Computed values

Within r2SCAN+U, CoGaO₃ (space group R3̄) is found to have a principal component of the electric field gradient at the cobalt site of 0.30 ×10²¹ V/m², an electric field gradient asymmetry η at the cobalt nucleus of 0.00, a Co NQCC (absolute value) of 3.00 MHz, a highest NQR transition frequency for Co of 0.643 MHz, a principal component of the electric field gradient at the gallium site of 3.52 ×10²¹ V/m² and an electric field gradient asymmetry η at the gallium nucleus of 0.00.